Calculated properties

FeSn(BO3)2 (space group P-1) was studied in r²SCAN+U, where its elastic constant (C44) equals 54.3 GPa, its elastic constant (C55) equals 46.6 GPa, its elastic constant (C66) equals 86.5 GPa, its elastic constant (C14) equals -24.0 GPa, its elastic constant (C15) equals 6.4 GPa and its elastic constant (C16) equals -4.2 GPa.
Se (selenium) (space group C222_1) was studied in r²SCAN+rVV10 and r²SCAN, where its elastic constant (C11) equals 40.2 GPa, its elastic constant (C12) equals 2.8 GPa, its elastic constant (C13) equals -0.3 GPa, its elastic constant (C22) equals 18.8 GPa, its elastic constant (C23) equals 17.9 GPa and its elastic constant (C33) equals 25.8 GPa.
Lu2ZrO5 (space group Cmcm) was studied in DFT (r2SCAN), where its depth of the self-trapped electron's level equals 1.22 eV, its electron self-trapping energy equals 0.21 eV and its depth of the level of an electron self-trapped on Zr equals 1.22 eV.
Within GW (G0W0@HSE06), Cd2Zn4S5Te (space group P3) ((0001) in-plane biaxial strain of -3%) is found to have a theoretical smallest direct gap of 3.022 eV.